DFT results

compound & space group & case & functional & remark & theoretical bandgap [eV] \\
\hline
KGdNiO3 & Cmcm, No. 63 & - & HSE & - & 3.45 \\
AgIn(Te0.1S0.9)2 & I-42d, No. 122 & random solid solution & HSE & - & 1.31 \\
RbCrP2S7 & C2, No. 5 & - & HSE & - & 3.08 \\
K2(N3)Br & P4/mbm, No. 127 & - & HSE & - & 5.06 \\
BeCdPo2 & Pmn21, No. 31 & - & GGA-PBEsol & - & 0.21 \\
Ti4Ir3 & I4/mmm, No. 139 & - & r²SCAN & - & 0.00 \\
Tl2TbDyS4 & P2/m, No. 10 & - & HSE & 4f levels left out & 2.06 \\
GaOF & Fddd, No. 70 & - & HSE & - & 4.32 \\